First-principles data

[hybrid DFT (HSE06)] LiKO (P63/mmc, no. 194): energy of formation = -1.34 eV per atom
[SevenNet-l3i5 (machine-learned potential)] BaNiPdP4 (I-4m2): energy of formation = -0.71 eV per atom
[r2SCAN+U+rVV10] MoHC2O3Cl6 (P-1, no. 2): energy of formation = -0.88 eV per atom
[DFT (r2SCAN)] Ce2Pt3ZnSi4 (P-4m2): energy of formation = -1.05 eV per atom
[DFT (r2SCAN)] La2Pd21P6 (Fm-3m): energy of formation = -0.68 eV per atom
[DFT (r2SCAN)] GaSrGeH (P3m1, no. 156): energy of formation = -0.59 eV per atom
[DFT (r2SCAN)] ZrRaSi3O9 (P-6c2, no. 188): energy of formation = -3.28 eV per atom
[DFT (r2SCAN)] AuSc2Si2 (P4/mbm, no. 127): energy of formation = -0.82 eV per atom